With TM, we obtain for FePdNi2N (P4/mmm) a unit-cell volume (5 atoms) of 54.23 Å³.
Calculations on Ta2TlRbO6 (Fm-3m, no. 225) with HSEsol yield a unit-cell volume of 514.0 Å³ and a number of formula units Z of 4.